First-principles data

compound & space group & system & functional & remark & result \\
\hline
melt-quenched amorphous Si$_{0.52}$Ba$_{0.3}$B$_{0.18}$O$_{1.61}$ & - & - & r²SCAN+rVV10 & a learned potential made the glass & electronic contribution to the dielectric constant 2.56; ε(0) 7.71 \\
Ba$_2$SrBi$_2$ & Cmc2$_1$, No. 36 & conduction-band electrons & r²SCAN+SOC & The undoped crystal's own electrons and holes change the coefficient by 10 μV/K or more up to 10¹⁸ per cm³ at 900 K, and the second set's often at heavier doping and lower temperature too. Those values hang on the gap, and on giving electrons and holes the same relaxation time. r2SCAN usually makes a gap too narrow. HSE06 gives these bands a gap of 0.88 eV & thermopower S with 1e+18 carriers/cm³ at 900 K -421 μV K⁻¹; thermopower S with 1e+19 carriers/cm³ at 900 K -344 μV K⁻¹; thermopower S with 1e+20 carriers/cm³ at 900 K -172 μV K⁻¹; thermopower S with 1e+21 carriers/cm³ at 900 K -74 μV K⁻¹ \\